DFT results

crystal	space group	system	theory	remark	result
Mg2SnSiAs4	#82	vanadium at the tin position	HSE	-	acceptor ionization energy (0/−1) 0.59 eV; transition level ε(0/−1) measured down from the CBM 1.30 eV
CdGa4Sb4Se	R3m	Sb on Se's site	r2SCAN+rVV10 with HSE06 band edges	-	acceptor ionization energy (0/−1) 0.03 eV; transition level ε(0/−1) measured down from the CBM 0.77 eV
Al2Se3	#9	interstitial aluminum	DD-RSH-CAM	further charges may be stable	transition level ε(+3/+1) measured from the VBM 1.61 eV; transition level ε(+3/+1) measured down from the CBM 1.86 eV; transition level ε(+1/−1) measured from the VBM 2.98 eV; transition level ε(+1/−1) measured down from the CBM 0.48 eV
anti-Ruddlesden-Popper Ca4Sb2O	I4/mmm	Te on Sb's site	r2SCAN+rVV10 with HSE06 band edges	further charges may be stable	transition level ε(+1/0) measured from the VBM 1.53 eV; donor ionization energy (+1/0) 0.01 eV
Pb2(BO3)Br	#150	interstitial bromine	r2SCAN with HSE06 band edges	-	acceptor ionization energy (0/−1) 1.08 eV; transition level ε(0/−1) measured down from the CBM 3.21 eV
CuGa2AsS2	#119	arsenic vacancy	DD-RSH-CAM	-	transition level ε(+1/−1) measured from the VBM 0.68 eV; transition level ε(+1/−1) measured down from the CBM 0.80 eV
Ag2Ga2TeSe3	#5	silver vacancy	r2SCAN+rVV10 with HSE06 band edges	-	acceptor ionization energy (0/−1) 0.04 eV; transition level ε(0/−1) measured down from the CBM 1.33 eV
Ba3TiS5	#140	chlorine at the sulfur position, Wyckoff 4c, x = 0, y = 0, z = 0	HSE	-	transition level ε(+1/0) measured from the VBM 2.11 eV; donor ionization energy (+1/0) 0.10 eV
AlVO4	#12	interstitial vanadium	HSE	further charges may be stable	transition level ε(+1/0) measured from the VBM 2.90 eV; donor ionization energy (+1/0) 0.97 eV
LaSe2	P21/c	N on Se's site, site 4e at 0.5 0.68 0.38	r2SCAN+rVV10 with HSE06 band edges	-	acceptor ionization energy (0/−1) 0.01 eV; transition level ε(0/−1) measured down from the CBM 0.67 eV
Mg3WN4	#31	antisite nitrogen on the tungsten sublattice	r2SCAN with HSE06 band edges	-	transition level ε(+3/+2) measured from the VBM 0.99 eV; transition level ε(+3/+2) measured down from the CBM 3.84 eV; acceptor ionization energy (0/−1) 2.61 eV; transition level ε(0/−1) measured down from the CBM 2.21 eV
Ba2P2Se6	#14	oxygen at the selenium position, Wyckoff 4e, x = 0.15, y = 0.2, z = 0.96	r2SCAN+rVV10 with HSE06 band edges	further charges may be stable	transition level ε(+1/0) measured from the VBM 0.16 eV; donor ionization energy (+1/0) 2.97 eV
In7GaO12	#15	oxygen vacancy, Wyckoff site 8f, x = 0.13, y = 0.37, z = 0.04	HSE	further charges may be stable	transition level ε(+2/+1) measured from the VBM 2.56 eV; transition level ε(+2/+1) measured down from the CBM 0.10 eV; transition level ε(+1/0) measured from the VBM 2.63 eV; donor ionization energy (+1/0) 0.02 eV
HfZrO4	Pc	vacancy of Zr next to interstitial H, an ordered alloy	r²SCAN	the host may rearrange around v_Zr–H_i(0)	acceptor ionization energy (0/−1) 0.83 eV
YCuTe2	P3m1	Mg on Cu's site	r2SCAN+rVV10 with HSE06 band edges	-	transition level ε(+1/0) measured from the VBM 1.10 eV; donor ionization energy (+1/0) 0.03 eV
ZnTe	#186	interstitial zinc	r2SCAN+rVV10 with HSE06 band edges	further charges may be stable	transition level ε(+2/+1) measured from the VBM 0.84 eV; transition level ε(+2/+1) measured down from the CBM 1.48 eV; transition level ε(+1/0) measured from the VBM 1.02 eV; donor ionization energy (+1/0) 1.31 eV
BaSr2O3	P-3m1	N on O's site, site 2d at 1/3 2/3 0.82	r2SCAN with HSE06 band edges	further charges may be stable	acceptor ionization energy (0/−1) 2.53 eV; transition level ε(0/−1) measured down from the CBM 1.63 eV
Mg2B2O5	#2	magnesium vacancy, Wyckoff site 2i, x = 0.27, y = 0.63, z = 0.9	r2SCAN with HSE06 band edges	further charges may be stable	transition level ε(−1/−2) measured from the VBM 2.65 eV; transition level ε(−1/−2) measured down from the CBM 4.52 eV
Sc2O2S	#194	magnesium at the scandium position	r2SCAN with HSE06 band edges	-	acceptor ionization energy (0/−1) 0.06 eV; transition level ε(0/−1) measured down from the CBM 3.12 eV
quartz (SiO2)	#154	complex formed by fluorine at the oxygen position and aluminum at the silicon position	HSE	-	transition level ε(+1/0) measured from the VBM 0.09 eV; donor ionization energy (+1/0) 7.70 eV; transition level ε(0/−2) measured from the VBM 6.72 eV; transition level ε(0/−2) measured down from the CBM 1.06 eV
rutile GeO2	-	complex formed by nitrogen at the oxygen position and aluminum at the germanium position	r²SCAN	Al_Ge–N_O(+4) may not be converged; Al_Ge–N_O(+3) has rearranged away from the named sites	transition level ε(+4/+3) measured from the VBM -0.19 eV
Ag2ZnSiTe4	I-4	Te vacancy	DD-RSH-CAM	-	transition level ε(+2/0) measured from the VBM 0.13 eV; transition level ε(+2/0) measured down from the CBM 1.68 eV; transition level ε(0/−2) measured from the VBM 1.29 eV; transition level ε(0/−2) measured down from the CBM 0.52 eV
Cd2GeSiP4	#82	germanium vacancy	r2SCAN with HSE06 band edges	-	transition level ε(−3/−4) measured from the VBM 1.67 eV; transition level ε(−3/−4) measured down from the CBM 0.42 eV
Sn(SO3)2	#14	antimony at the tin position	HSE	-	transition level ε(+1/−1) measured from the VBM 2.35 eV; transition level ε(+1/−1) measured down from the CBM 2.03 eV
Ca2BiGaO6	#14	gallium vacancy	r2SCAN with HSE06 band edges	further charges may be stable	transition level ε(+1/−3) measured from the VBM 1.71 eV; transition level ε(+1/−3) measured down from the CBM 1.03 eV
Mg3ZnO4	#47	interstitial zinc	r2SCAN with HSE06 band edges	further charges may be stable	transition level ε(+2/+1) measured from the VBM 4.01 eV; transition level ε(+2/+1) measured down from the CBM 0.87 eV; transition level ε(+1/0) measured from the VBM 4.30 eV; donor ionization energy (+1/0) 0.58 eV
MgCd4Te5	#160	interstitial tellurium	HSE	-	transition level ε(+2/+1) measured from the VBM 0.08 eV; transition level ε(+2/+1) measured down from the CBM 1.70 eV; transition level ε(+1/0) measured from the VBM 0.08 eV; donor ionization energy (+1/0) 1.70 eV
BiBO3	P21/c	interstitial H	DD-RSH-CAM	-	transition level ε(+1/−1) measured from the VBM 3.70 eV; transition level ε(+1/−1) measured down from the CBM 1.68 eV
Ba4AgAuO6	#63	silver vacancy	DD-RSH-CAM	further charges may be stable	acceptor ionization energy (0/−1) 1.27 eV; transition level ε(0/−1) measured down from the CBM 2.67 eV
zincblende ZnS	#216	germanium at the sulfur position	HSE	-	transition level ε(+1/0) measured from the VBM 1.35 eV; donor ionization energy (+1/0) 2.02 eV; acceptor ionization energy (0/−1) 1.99 eV; transition level ε(0/−1) measured down from the CBM 1.38 eV; transition level ε(−1/−2) measured from the VBM 2.74 eV; transition level ε(−1/−2) measured down from the CBM 0.63 eV
wurtzite GaN	#186	complex formed by zinc at the gallium position and iron at the gallium position	r²SCAN	-	acceptor ionization energy (0/−1) 0.61 eV
M-YTaO4	C2/c	interstitial Ta	r2SCAN with HSE06 band edges	further charges may be stable	transition level ε(+1/0) measured from the VBM 4.39 eV; donor ionization energy (+1/0) 1.32 eV; acceptor ionization energy (0/−1) 4.71 eV; transition level ε(0/−1) measured down from the CBM 1.01 eV